Calculated properties

1. TaNbMo4 [Cmmm]: r2SCAN E_above_hull 0.0 meV atom⁻¹, E_coh 6.30 eV per atom, D(EF) 0.41 per eV per atom, unrenormalised electronic heat capacity coefficient 5.88 mJ/(mol K²), ρ 11.14 g/cm^3, formation energy E_f calculated with spin–orbit coupling (SOC) -0.151 eV per atom
2. Ca11Au4Sn9 [Cmmm]: r2SCAN E_above_hull 52 meV atom⁻¹, E_coh 3.48 eV per atom, D(EF) 0.37 per eV per atom, unrenormalised electronic heat capacity coefficient 20.6 mJ/(mol K²), ρ 6.03 g/cm^3, formation energy E_f calculated with spin–orbit coupling (SOC) -0.735 eV per atom
3. Bi12O16(AsO4) [I23]: r2SCAN E_above_hull 20 meV atom⁻¹, E_coh 3.94 eV per atom, D(EF) 0.17 per eV per atom, unrenormalised electronic heat capacity coefficient 13.2 mJ/(mol K²), ρ 8.90 g/cm^3, formation energy E_f calculated with spin–orbit coupling (SOC) -1.156 eV per atom
4. Ba2ZnBi2 [Ibam]: r2SCAN+rVV10 lattice vibrational entropy at 50 K 55.0 J/(mol K), lattice vibrational entropy at 100 K 121.5 J/(mol K), lattice vibrational entropy at 200 K 202.0 J/(mol K), lattice vibrational entropy at 298 K 251.0 J/(mol K), lattice vibrational entropy at 600 K 337.5 J/(mol K), lattice vibrational entropy at 1000 K 401.0 J/(mol K)
5. K2NaSbO4 [P2/c]: r2SCAN, harmonic, at constant volume harmonic vibrational heat capacity at 298 K calculated with r2SCAN 164.8 J/(mol K)
6. CrFe4Ga [Imma]: r2SCAN E_above_hull 131 meV atom⁻¹, E_coh 4.12 eV per atom, D(EF) 0.61 per eV per atom, unrenormalised electronic heat capacity coefficient 8.64 mJ/(mol K²), ρ 7.76 g/cm^3
7. Sr2Ag12In5 [R-3m]: r2SCAN E_above_hull 41 meV atom⁻¹, E_coh 2.80 eV per atom, D(EF) 0.31 per eV per atom, unrenormalised electronic heat capacity coefficient 13.9 mJ/(mol K²), ρ 8.36 g/cm^3
8. In4PAs2Sb [I-4]: PBEsol lowest optical phonon frequency at Γ (imaginary shown as negative) 46.73 cm^-1, coefficient of linear expansion at 300 K averaged over the three principal axes 4.575 ppm/K, heat-capacity-weighted average of the mode Grüneisen parameters at 300 K 0.547, constant-pressure heat capacity at 300 K 189.60 J/(mol K), entropy at 298.15 K 310.80 J/(mol K)
9. Ba3SrRh2O9 [P-3m1]: r2SCAN E_above_hull 2 meV atom⁻¹, E_coh 5.03 eV per atom, D(EF) 0.22 per eV per atom, unrenormalised electronic heat capacity coefficient 8.0 mJ/(mol K²), ρ 6.44 g/cm^3
10. Hf2ZrCo4Si4 [Immm]: r2SCAN E_above_hull 16 meV atom⁻¹, E_coh 5.85 eV per atom, D(EF) 0.42 per eV per atom, unrenormalised electronic heat capacity coefficient 10.8 mJ/(mol K²), ρ 8.70 g/cm^3, formation energy E_f calculated with spin–orbit coupling (SOC) -0.763 eV per atom
11. BaSrIn [Pnma]: r2SCAN E_above_hull 21 meV atom⁻¹, E_coh 2.49 eV per atom, D(EF) 1.29 per eV per atom, unrenormalised electronic heat capacity coefficient 9.09 mJ/(mol K²), ρ 4.47 g/cm^3
12. Ni5PdB2 [Immm]: r2SCAN E_above_hull 96 meV atom⁻¹, E_coh 5.12 eV per atom, D(EF) 0.50 per eV per atom, unrenormalised electronic heat capacity coefficient 9.36 mJ/(mol K²), ρ 8.62 g/cm^3
13. GaPo [P-6m2]: r2SCAN+rVV10 E_above_hull 11 meV atom⁻¹, E_coh 2.98 eV per atom, D(EF) 0.002 per eV per atom, unrenormalised electronic heat capacity coefficient 0.008 mJ/(mol K²), ρ 7.10 g/cm^3, formation energy E_f calculated with spin–orbit coupling (SOC) -0.152 eV per atom
14. LiScPdGe [P-43m]: PBEsol+DMFT Sommerfeld parameter γ 5.636 mJ/(mol K²)
15. (110) Sc2NiAg surface [P4/mmm], 4.5 Å thick film: PBEsol+DMFT (remark: doubtful: the k-mesh, or the interpolation on it, may be too coarse) Sommerfeld parameter γ 7.924 mJ/(mol K²)
16. Zr6NiZn5 [Immm]: r2SCAN E_above_hull 45 meV atom⁻¹, E_coh 4.15 eV per atom, D(EF) 0.30 per eV per atom, unrenormalised electronic heat capacity coefficient 8.5 mJ/(mol K²), ρ 7.14 g/cm^3